| crystal | space group | system | functional | remark | result | experiment |
|---|---|---|---|---|---|---|
| SrCa5Mg4 | P4/mmm | - | r²SCAN | - | formation energy relative to the convex hull 25 meV atom⁻¹; energy of cohesion 1.96 eV/atom; DOS(E_F) 0.90 per eV per atom; γ_bare 21.1 mJ/(mol K²); ρ_calc 1.83 g/cc | - |
| Ta₂W₃Ni | C2 | at 8 GPa | PBEsol+DMFT | - | electronic specific heat coefficient C_el/T 13.644 mJ/(mol K²) | - |
| MnIn₂AlS₆ | C2/c | - | r²SCAN | - | Cv (T = 50 K) 61 J/(mol K); Cv (T = 100 K) 128 J/(mol K); Cv (T = 200 K) 200 J/(mol K); Cv (T = 298 K) 224 J/(mol K); Cv (T = 600 K) 243 J/(mol K); Cv (T = 1000 K) 247 J/(mol K) | - |
| BaCa₂Al₉ | R3̄m | - | r²SCAN | - | formation energy relative to the convex hull 41 meV atom⁻¹; energy of cohesion 3.47 eV/atom; DOS(E_F) 0.46 per eV per atom; γ_bare 13.0 mJ/(mol K²); ρ_calc 2.98 g/cc | - |
| NbP₂S₈ | P4̄n2 | - | r²SCAN | - | Cv (T = 50 K) 50 J/(mol K); Cv (T = 100 K) 117 J/(mol K); Cv (T = 200 K) 195 J/(mol K); Cv (T = 298 K) 229 J/(mol K); Cv (T = 600 K) 261 J/(mol K); Cv (T = 1000 K) 270 J/(mol K) | - |
| Ag₃Cu₃P₂S₈ | P1 | - | r²SCAN | - | Cv (T = 50 K) 122 J/(mol K); Cv (T = 100 K) 218 J/(mol K); Cv (T = 200 K) 318 J/(mol K); Cv (T = 298 K) 357 J/(mol K); Cv (T = 600 K) 387 J/(mol K); Cv (T = 1000 K) 395 J/(mol K) | - |
| Sr₃Pt₄Ga₄ | Immm | - | r²SCAN | - | formation energy relative to the convex hull 21 meV atom⁻¹; energy of cohesion 4.49 eV/atom; DOS(E_F) 0.50 per eV per atom; γ_bare 13.0 mJ/(mol K²); ρ_calc 8.97 g/cc; spin-orbit-corrected formation energy per atom -0.880 eV/atom | - |
| glassy Ge₃₇Sb₁₄Te₄₉ (at.%) | - | - | r²SCAN+rVV10 | a learned potential made the glass | S_vib(300 K) 5.57 k_B per atom; ZPVE 20.4 meV atom⁻¹ | - |
| BaLa(BO₃)₂ | C2/c | - | r²SCAN | - | Cv (T = 50 K) 51 J/(mol K); Cv (T = 100 K) 101 J/(mol K); Cv (T = 200 K) 151 J/(mol K); Cv (T = 298 K) 178 J/(mol K); Cv (T = 600 K) 219 J/(mol K); Cv (T = 1000 K) 237 J/(mol K) | - |
| Hf₃Zr₃FeTe₂ | P6̄2m | - | r²SCAN | - | formation energy relative to the convex hull 5 meV atom⁻¹; energy of cohesion 5.56 eV/atom; DOS(E_F) 0.57 per eV per atom; γ_bare 12.06 mJ/(mol K²); ρ_calc 9.88 g/cc; spin-orbit-corrected formation energy per atom -0.520 eV/atom | - |
| Y₂AgAl | Fm3̄m | - | r²SCAN | - | formation energy relative to the convex hull 13 meV atom⁻¹; energy of cohesion 4.06 eV/atom; DOS(E_F) 0.58 per eV per atom; γ_bare 5.48 mJ/(mol K²); ρ_calc 5.38 g/cc | - |
| Y₈P₃Se₄S | R3̄m | - | r²SCAN | - | formation energy relative to the convex hull 0.0 meV atom⁻¹; energy of cohesion 5.59 eV/atom; DOS(E_F) 0.29 per eV per atom; γ_bare 10.7 mJ/(mol K²); ρ_calc 5.14 g/cc | - |
| Ag₅CuCl₈ | I4̄ | - | r²SCAN+rVV10 | - | formation energy relative to the convex hull 36 meV atom⁻¹; energy of cohesion 2.84 eV/atom; DOS(E_F) 0.50 per eV per atom; γ_bare 16.7 mJ/(mol K²); ρ_calc 4.75 g/cc | - |
| Ru₃AlCo₃ | R3m | - | PBEsol+DMFT | not the ground state | electronic specific heat coefficient C_el/T 53.193 mJ/(mol K²) | - |
| NiAs-type cobalt monoantimonide (CoSb) | P6₃/mmc | - | r²SCAN | - | vibrational entropy at 50 K 5.6 J/(mol K); vibrational entropy at 100 K 21.4 J/(mol K); vibrational entropy at 200 K 48.4 J/(mol K); vibrational entropy at 298 K 66.8 J/(mol K); vibrational entropy at 600 K 100.6 J/(mol K); vibrational entropy at 1000 K 125.8 J/(mol K) | standard entropy = 70.7 J/(mol K) (hexagonal, 298 K) |
| Sr₂MgSb₂ | Cmc2₁ | - | r²SCAN+rVV10 | - | vibrational entropy at 50 K 32.5 J/(mol K); vibrational entropy at 100 K 85.5 J/(mol K); vibrational entropy at 200 K 159.5 J/(mol K); vibrational entropy at 298 K 206.5 J/(mol K); vibrational entropy at 600 K 292.0 J/(mol K); vibrational entropy at 1000 K 355.5 J/(mol K) | - |
| glassy Si₀.₇₁Y₀.₂La₀.₀₉O₁.₀₉N₀.₅₁ | - | - | r²SCAN+rVV10 | a learned potential made the glass | S_vib(300 K) 1.84 k_B per atom; ZPVE 93.8 meV atom⁻¹ | - |
| K₃BS₃ | P2₁/c | - | r²SCAN, harmonic | - | upper-to-lower edge frequency ratio of the lowest phonon band gap (r2SCAN, 1 if no gap) 1.32; vibrational zero-point energy at the r²SCAN level 41.8 meV atom⁻¹; vibrational entropy S_vib at 298 K (r2SCAN) 238.0 J/(mol K) | - |
| ZrNi₂Sn | Fm3̄m | (110) surface plane, t_film = 4.4 Å | PBEsol+DMFT | - | electronic specific heat coefficient C_el/T 8.460 mJ/(mol K²) | - |
| cobalt monogermanide (CoGe) | Pnma | (001) surface plane, t_film = 9.1 Å | PBEsol+DMFT | - | electronic specific heat coefficient C_el/T 5.072 mJ/(mol K²) | - |
| Ba₃Zr₂S₆ | R3̄c | - | r²SCAN+rVV10 | - | formation energy relative to the convex hull 0.0 meV atom⁻¹; energy of cohesion 5.60 eV/atom; DOS(E_F) 0.23 per eV per atom; γ_bare 6.1 mJ/(mol K²); ρ_calc 4.67 g/cc | - |
| IrRhNi₂ | I4̄m2 | - | PBEsol+DMFT | - | electronic specific heat coefficient C_el/T 16.252 mJ/(mol K²) | - |
| Sc₅In₂Bi | I4/mcm | - | r²SCAN | - | formation energy relative to the convex hull 61 meV atom⁻¹; energy of cohesion 3.91 eV/atom; DOS(E_F) 0.69 per eV per atom; γ_bare 13.04 mJ/(mol K²); ρ_calc 5.78 g/cc; spin-orbit-corrected formation energy per atom -0.502 eV/atom | - |
| Hf3Pt2NiAl3 | P-62m | (10-10) surface, 6.1 Å film | PBEsol+DMFT | - | electronic specific heat coefficient C_el/T 20.781 mJ/(mol K²) | - |